{"formula": "Ir3VO6", "sg": "#146", "xc": "PBE", "unit-cell volume (hexagonal axes) [Å³]": 329.8, "number of atoms in the cell": 30}
{"formula": "LaInSiGe", "sg": "#156", "xc": "MACE-MPA-0 (machine-learned potential)", "volume of the unit cell [Å³]": 196.1, "number of formula units Z": 2, "volume per atom [Å³]": 24.52}
{"formula": "ZnY2GeN4", "sg": "#121", "xc": "vdW-DF2", "volume of the conventional unit cell [Å³]": 256.5, "number of atoms in the cell": 16, "volume per atom [Å³]": 16.03}
{"formula": "La2Rh5Si2", "sg": "#123", "xc": "r²SCAN", "unit cell volume [Å³]": 158.6, "number of formula units Z": 1}
{"formula": "Sc3Co2Al", "sg": "P4/mmm", "xc": "r²SCAN", "conventional cell volume [Å³]": 101.6, "number of atoms in the cell": 6}
{"formula": "LiCo6Si4P2", "sg": "#191", "xc": "PBE", "cell volume [Å³]": 150.4, "number of atoms in the cell": 13}
{"formula": "K2Ag2SiGeO6", "sg": "#5", "xc": "MACE-MPA-0+D3(BJ) (machine-learned potential)", "cell volume [Å³]": 359.6, "number of formula units Z": 2}
{"formula": "LiCu2TaSeS3", "sg": "#44", "xc": "HSE06", "conventional cell volume (Z = 4) [Å³]": 771.3, "volume per atom [Å³]": 24.10}